## Mg₂PdF₈ in C2/m
r2SCAN results
rms displacement u_rms of Mg along [100] at T = 298 K: 0.084 Å
b-axis RMS displacement of Mg at 298 K: 0.085 Å
r.m.s. amplitude of thermal vibration of Mg along the c-axis at T = 298 K: 0.090 Å
rms displacement u_rms of Pd along [100] at T = 298 K: 0.076 Å
b-axis RMS displacement of Pd at 298 K: 0.066 Å
r.m.s. amplitude of thermal vibration of Pd along the c-axis at T = 298 K: 0.081 Å

## Ca₂NiWO₆ in P2₁/c
r²SCAN+U results
rms displacement u_rms of Ca along [100] at T = 298 K: 0.083 Å
b-axis RMS displacement of Ca at 298 K: 0.081 Å
r.m.s. amplitude of thermal vibration of Ca along the c-axis at T = 298 K: 0.085 Å
rms displacement u_rms of Ni along [100] at T = 298 K: 0.066 Å
b-axis RMS displacement of Ni at 298 K: 0.065 Å
r.m.s. amplitude of thermal vibration of Ni along the c-axis at T = 298 K: 0.063 Å